Computed values

According to r²SCAN, Sc2OsTl in P4/mmm has an interband ε_2 at 3 eV of 18 and an interband ε_2 at 5 eV of 10.

According to r²SCAN, Sc6Rh5Al7 in P63/mcm has an interband ε_2 at 0.5 eV of 77, an interband ε_2 at 0.75 eV of 54, an interband ε_2 at 1 eV of 38, an interband ε_2 at 1.25 eV of 40, an interband ε_2 at 1.5 eV of 31 and an interband ε_2 at 2 eV of 16.

According to r²SCAN, Y2WRu5B2 in P4/mbm has an interband ε_2 at 0.5 eV of 40, an interband ε_2 at 0.75 eV of 32, an interband ε_2 at 1 eV of 25, an interband ε_2 at 1.25 eV of 18, an interband ε_2 at 1.5 eV of 23 and an interband ε_2 at 2 eV of 26.

At the r²SCAN level, Mg3Rh2Ag in Cmmm shows an interband ε_2 at 3 eV of 9.3 and an interband ε_2 at 5 eV of 3.6.

At the r²SCAN level, Pd4Au4Bi in I4/mmm shows an interband ε_2 at 0.5 eV of 103, an interband ε_2 at 0.75 eV of 69, an interband ε_2 at 1 eV of 45, an interband ε_2 at 1.25 eV of 32, an interband ε_2 at 1.5 eV of 28 and an interband ε_2 at 2 eV of 18.

At the r²SCAN level, Y5Ge6 in Cmmm shows an interband ε_2 at 0.5 eV of 48, an interband ε_2 at 0.75 eV of 30, an interband ε_2 at 1 eV of 27, an interband ε_2 at 1.25 eV of 26, an interband ε_2 at 1.5 eV of 22 and an interband ε_2 at 2 eV of 15.

According to r²SCAN, Ga2Al in Cmmm has an interband ε_2 at 0.5 eV of 238, an interband ε_2 at 0.75 eV of 127, an interband ε_2 at 1 eV of 74, an interband ε_2 at 1.25 eV of 41, an interband ε_2 at 1.5 eV of 37 and an interband ε_2 at 2 eV of 15.

At the r²SCAN level, LaRe2Si2 in Imma shows an interband ε_2 at 3 eV of 21 and an interband ε_2 at 5 eV of 12.

At the r²SCAN level, Mg3IrCu in Cmcm shows an interband ε_2 at 3 eV of 10 and an interband ε_2 at 5 eV of 4.4.

According to r²SCAN, Sr8Pd3Ag2 in Cmmm has an interband ε_2 at 0.5 eV of 54, an interband ε_2 at 0.75 eV of 33, an interband ε_2 at 1 eV of 32, an interband ε_2 at 1.25 eV of 26, an interband ε_2 at 1.5 eV of 16 and an interband ε_2 at 2 eV of 8.5.

At the r²SCAN level, SrMg4Pd2 in P42/mnm shows an interband ε_2 at 3 eV of 6.3 and an interband ε_2 at 5 eV of 2.4.

According to r²SCAN, Ti3Cu2Ga4 in C2/m has an interband ε_2 at 0.5 eV of 37, an interband ε_2 at 0.75 eV of 32, an interband ε_2 at 1 eV of 35, an interband ε_2 at 1.25 eV of 28, an interband ε_2 at 1.5 eV of 23 and an interband ε_2 at 2 eV of 15.

According to r²SCAN, Ta3PdCu in I4mm has an interband ε_2 at 3 eV of 22 and an interband ε_2 at 5 eV of 13.

At the r²SCAN level, ScPt5 in P-62m shows an interband ε_2 at 3 eV of 17 and an interband ε_2 at 5 eV of 9.9.

At the r²SCAN level, Y6CuZn5 in Cmmm shows an interband ε_2 at 3 eV of 12 and an interband ε_2 at 5 eV of 4.9.

At the r²SCAN level, MgGaAl2 in P4/mmm shows an interband ε_2 at 0.5 eV of 157, an interband ε_2 at 0.75 eV of 55, an interband ε_2 at 1 eV of 52, an interband ε_2 at 1.25 eV of 41, an interband ε_2 at 1.5 eV of 50 and an interband ε_2 at 2 eV of 31.

According to r²SCAN, ordered Ba0.5Ca0.5Au2 in P6/mmm has an interband ε_2 at 3 eV of 6.7 and an interband ε_2 at 5 eV of 5.3.

According to r²SCAN, YIr12B6 in R-3m has an interband ε_2 at 0.5 eV of 74, an interband ε_2 at 0.75 eV of 40, an interband ε_2 at 1 eV of 33, an interband ε_2 at 1.25 eV of 26, an interband ε_2 at 1.5 eV of 27 and an interband ε_2 at 2 eV of 31.

At the r²SCAN level, La2Pd2Sn in Immm shows an interband ε_2 at 3 eV of 9.3 and an interband ε_2 at 5 eV of 9.4.

According to r²SCAN, LaRuCu in Imma has an interband ε_2 at 0.5 eV of 68, an interband ε_2 at 0.75 eV of 40, an interband ε_2 at 1 eV of 30, an interband ε_2 at 1.25 eV of 36, an interband ε_2 at 1.5 eV of 40 and an interband ε_2 at 2 eV of 24.

At the r²SCAN level, Y3Zn8Ga3 in Immm shows an interband ε_2 at 3 eV of 14 and an interband ε_2 at 5 eV of 7.5.

At the r²SCAN level, Ta2Al5Ge5 in Cmcm shows an interband ε_2 at 3 eV of 28 and an interband ε_2 at 5 eV of 13.

According to r²SCAN, La2YbH8 in Immm has an interband ε_2 at 0.5 eV of 5.3, an interband ε_2 at 0.75 eV of 3.0, an interband ε_2 at 1 eV of 2.4, an interband ε_2 at 1.25 eV of 2.5, an interband ε_2 at 1.5 eV of 2.8 and an interband ε_2 at 2 eV of 2.0.

At the r²SCAN level, Sc3Pd4Ag in R-3m shows an interband ε_2 at 3 eV of 9.1 and an interband ε_2 at 5 eV of 11.